Sr2CuF6 (No. 64) by DFT-PBEsol (remark: the magnetic order is undecided) → max. atomic moment 0.70 μ_B, magnetization 0.09 T, FM stabilisation energy against the most favourable competing order 0.0 meV per magnetic atom
ZrCu (Pm-3m) by DFT (r2SCAN) → max. atomic moment 0.41 μ_B, magnetization 0.26 T, spin polarization ratio at the Fermi energy (absolute value) 3 %